First-principles data

Formula & Space group & Method & Result \\
\hline
ThRhGa & P-62m & PBEsol with spin–orbit coupling & SC gap 0.026 meV; London magnetic penetration depth 73 nm; superconducting coherence length 2100 nm; γ (with electron-phonon mass enhancement) 5.6 mJ/(K² mol of formula units); N_↑(E$_F$) + N_↓(E$_F$) 0.57 per eV per atom; plasma frequency 3.2 eV \\
ZrTi$_3$N$_4$ & No. 221 & r2SCAN & SC gap 2.4 meV; relative width of the superconducting gap distribution 31 %; London magnetic penetration depth 36 nm; superconducting coherence length 33 nm; γ (with electron-phonon mass enhancement) 15 mJ/(K² mol of formula units); N_↑(E$_F$) + N_↓(E$_F$) 0.42 per eV per atom \\
Li$_2$In & No. 63 & r2SCAN & SC gap 0.029 meV; London magnetic penetration depth 43 nm; superconducting coherence length 4700 nm; γ (with electron-phonon mass enhancement) 2.5 mJ/(K² mol of formula units); N_↑(E$_F$) + N_↓(E$_F$) 0.25 per eV per atom; plasma frequency 5.4 eV \\
YTe$_2$ & No. 129 & PBEsol with spin–orbit coupling & SC gap 0.056 meV; London magnetic penetration depth 51 nm; superconducting coherence length 2900 nm; γ (with electron-phonon mass enhancement) 1.9 mJ/(K² mol of formula units); N_↑(E$_F$) + N_↓(E$_F$) 0.19 per eV per atom; plasma frequency 4.7 eV \\
Mg$_3$Zr$_{12}$Zn & No. 123 & r2SCAN & SC gap 0.26 meV; relative width of the superconducting gap distribution 49 %; London magnetic penetration depth 100 nm; superconducting coherence length 120 nm; γ (with electron-phonon mass enhancement) 49 mJ/(K² mol of formula units); N_↑(E$_F$) + N_↓(E$_F$) 0.83 per eV per atom \\
Nb$_3$Te & No. 223 & PBEsol with spin–orbit coupling & SC gap 0.45 meV; relative width of the superconducting gap distribution 29 %; London magnetic penetration depth 54 nm; superconducting coherence length 150 nm; γ (with electron-phonon mass enhancement) 8.1 mJ/(K² mol of formula units); N_↑(E$_F$) + N_↓(E$_F$) 0.54 per eV per atom \\
A15 Zr$_3$Au & - & PBEsol with spin–orbit coupling & SC gap 0.49 meV; relative width of the superconducting gap distribution 35 %; London magnetic penetration depth 67 nm; superconducting coherence length 82 nm; γ (with electron-phonon mass enhancement) 17 mJ/(K² mol of formula units); N_↑(E$_F$) + N_↓(E$_F$) 1.09 per eV per atom \\
Nb$_4$GaSnC$_2$ & No. 187 & PBEsol with spin–orbit coupling & SC gap 0.20 meV; relative width of the superconducting gap distribution 57 %; London magnetic penetration depth 51 nm; superconducting coherence length 370 nm; γ (with electron-phonon mass enhancement) 13 mJ/(K² mol of formula units); N_↑(E$_F$) + N_↓(E$_F$) 0.46 per eV per atom \\
ScHfN$_2$ & No. 123 & PBEsol with spin–orbit coupling & SC gap 0.075 meV; London magnetic penetration depth 34 nm; superconducting coherence length 2000 nm; γ (with electron-phonon mass enhancement) 2.7 mJ/(K² mol of formula units); N_↑(E$_F$) + N_↓(E$_F$) 0.21 per eV per atom; plasma frequency 6.8 eV \\
Sc8Te & P-62m & r2SCAN & SC gap 0.027 meV; London magnetic penetration depth 97 nm; superconducting coherence length 1300 nm; γ (with electron-phonon mass enhancement) 30 mJ/(K² mol of formula units); N_↑(E$_F$) + N_↓(E$_F$) 1.03 per eV per atom; plasma frequency 2.4 eV \\
HfTa$_3$C$_4$ & No. 221 & PBEsol with spin–orbit coupling & SC gap 0.81 meV; relative width of the superconducting gap distribution 40 %; London magnetic penetration depth 35 nm; superconducting coherence length 140 nm; γ (with electron-phonon mass enhancement) 9.1 mJ/(K² mol of formula units); N_↑(E$_F$) + N_↓(E$_F$) 0.29 per eV per atom \\
LaNiGe$_2$ & No. 63 & r2SCAN & SC gap 0.046 meV; London magnetic penetration depth 55 nm; superconducting coherence length 1800 nm; γ (with electron-phonon mass enhancement) 6.0 mJ/(K² mol of formula units); N_↑(E$_F$) + N_↓(E$_F$) 0.45 per eV per atom; plasma frequency 4.3 eV \\